{"compound": "La2Zr2O7", "space_group": "C2/m", "system": "La on Zr's site", "method": "DD-RSH-CAM", "(2+/+) thermodynamic transition level above the valence band edge [eV]": 2.02, "(2+/+) thermodynamic transition level below the conduction band edge [eV]": 5.18, "(+/-) thermodynamic transition level above the valence band edge [eV]": 2.31, "(+/-) thermodynamic transition level below the conduction band edge [eV]": 4.89}
{"compound": "NbCo2B", "space_group": "P21/c", "method": "r²SCAN", "average net Bader charge per Nb atom [e]": 1.35, "average net Bader charge per Co atom [e]": -0.30, "average net Bader charge per B atom [e]": -0.75}
{"compound": "Ta6MnRu", "space_group": "I4/mmm", "method": "r²SCAN", "ρλ along the worst axis [×10⁻¹⁶ Ω m²]": 20.1}
{"compound": "CaBi2O4", "space_group": "C2/m", "system": "interstitial Bi", "method": "r2SCAN with HSE06 band edges", "remark": "further charges may be stable", "(3+/-) thermodynamic transition level above the valence band edge [eV]": 2.52, "(3+/-) thermodynamic transition level below the conduction band edge [eV]": 0.40, "(-/2-) thermodynamic transition level above the valence band edge [eV]": 2.64, "(-/2-) thermodynamic transition level below the conduction band edge [eV]": 0.27, "(2-/3-) thermodynamic transition level above the valence band edge [eV]": 2.80, "(2-/3-) thermodynamic transition level below the conduction band edge [eV]": 0.11}
{"compound": "Fr2KInCl6", "space_group": "Fm-3m", "method": "r2SCAN+rVV10", "Cl NQR frequency ν_NQR (highest line) [MHz]": 10.3}
{"compound": "Cu2ZnGeSe4", "space_group": "I-4", "method": "r²SCAN", "softest optical mode frequency at q = 0 (negative if unstable) [cm^-1]": 62.35}
{"compound": "MnGa", "space_group": "R-3m", "method": "r²SCAN", "remark": "without LO-TO splitting", "maximum zone-center phonon frequency (no LO-TO splitting) [cm^-1]": 273}
{"compound": "tetragonal Na3MoO4Cl", "space_group": "P4/nmm, #129", "method": "revTPSS", "enthalpy of formation [eV atom⁻¹]": -1.99}